In4AlPSb4 (space group R3m); PBEsol; conventional cell volume (hexagonal axes, 30 atoms) 947.1 Å³
Cd2GaBiO6 (space group R3); HSE06; conventional cell volume (hexagonal axes) 363.5 Å³; number of atoms in the cell 30
AgAs$_{2}$In$_{3}$Te$_{2}$ (space group #115); r2SCAN+rVV10; conventional cell volume (8 atoms) 245.4 Å³
CuO$_{5}$Si$_{2}$ (space group #51); r2SCAN+U; conventional cell volume (Z = 2) 195.0 Å³
Al5N2As2Sb (space group Cm); PBEsol; conventional cell volume 347.7 Å³; number of atoms in the cell 20; volume per atom 17.39 Å³
Mo$_{4}$Re$_{3}$RuZr$_{4}$ (space group #156); r2SCAN; conventional cell volume (12 atoms) 212.4 Å³
LaMg$_{3}$Sb$_{3}$ (space group #194); r2SCAN+rVV10; conventional cell volume (14 atoms) 432.2 Å³; volume per atom 30.87 Å³
Au$_{3}$MnNaTe$_{4}$ (space group #215); PBEsol; conventional cell volume (9 atoms) 263.6 Å³
3R-NbSe$_{2}$; r2SCAN+rVV10; conventional cell volume (hexagonal axes, 9 atoms) 202.4 Å³
AlIn$_{3}$Mo$_{2}$Sc (space group #8); PET-OMat-S (machine-learned potential); conventional cell volume 546.7 Å³; number of atoms in the cell 28; volume per atom 19.53 Å³
Ti2ZrMoC4 (space group C2/m); r2SCAN; conventional cell volume (Z = 2) 173.5 Å³; volume per atom 10.84 Å³
Li2Mg2InGaO6 (space group C2); PBEsol; conventional cell volume (24 atoms) 229.4 Å³